Q: What does HSE06 hybrid DFT give for Ni on Ga's site in InGa3N4 in P3m1 (site 1b at 1/3 2/3 0.26)?
A: The (0/-) defect level above the top of the valence band is 1.01 eV and the (0/-) defect level below the bottom of the conduction band is 0.84 eV.